First-principles data

Task: estimate the r²SCAN result for BeBa2N2 (space group I4/mmm).
Answer: ab-plane effective electron mass 1.5 m_0 and electron effective mass me* along the c direction 0.50 m_0

Q: What does r2SCAN+rVV10 give for NaClO4·2H2O (space group P-1)?
A: The electron mass 20° off the c-axis is 0.56 m_0, the electron effective mass along an axis tilted 3 degrees from [11−1] is 0.57 m_0 and the electron effective mass along an axis tilted 11 degrees from [1−10] is 0.63 m_0.

Q: What does r2SCAN+U+rVV10 give for Na2Ag2NiCl6 (space group C2/m)?
A: The me* along b is 12 m_0 and the electron effective mass along an axis tilted 2 degrees from [101] is 34 m_0.

Task: estimate the r2SCAN+U+rVV10 result for MnBr2·2H2O (space group C2/m).
Answer: effective mass of electrons at an angle of 26° to the normal of the ab plane 0.32 m_0, me* along b 0.39 m_0 and electron m* at 26° relative to the a axis 0.40 m_0

Q: What does r2SCAN+rVV10 give for Ta2Sb2S7 (space group Imm2)?
A: The me* along b is 0.47 m_0, the electron effective mass me* along the c direction is 0.55 m_0 and the electron effective mass along the a axis is 1.4 m_0.

Q: What does r2SCAN+rVV10 give for NH4B5O6(OH)4·2H2O (space group Aea2)?
A: The me* along b is 0.57 m_0, the electron effective mass me* along the c direction is 0.57 m_0 and the electron effective mass along the a axis is 0.65 m_0.

Q: What does r²SCAN give for Rb2ThUN4 (space group P2/m)?
A: The me* along b is 3.5 m_0, the electron mass 5° off the c-axis is 3.8 m_0 and the me* at 5° from the (100) plane normal is 32 m_0.

Q: What does r2SCAN+rVV10 give for Cs3Y3ZrS8 (space group R-3m)?
A: The ab-plane effective electron mass is 0.58 m_0 and the electron effective mass me* along the c direction is 0.93 m_0.

Task: estimate the r2SCAN+U result for ULaBa2O6 (space group R-3).
Answer: ab-plane effective electron mass 3.1 m_0 and electron effective mass me* along the c direction 3.5 m_0

Task: estimate the r²SCAN result for PbRaSi2O6 (space group Cmcm).
Answer: electron effective mass along the a axis 0.62 m_0, electron effective mass me* along the c direction 0.74 m_0 and me* along b 1.4 m_0

Q: What does r2SCAN+U+rVV10 give for VCs2I2Cl4 (space group Immm)?
A: The electron effective mass me* along the c direction is 2.0 m_0, the me* along b is 3.3 m_0 and the electron effective mass along the a axis is 3.9 m_0.

Q: What does r²SCAN give for Na3In3SnS8 (space group R-3m)?
A: The ab-plane effective electron mass is 0.45 m_0 and the electron effective mass me* along the c direction is 0.72 m_0.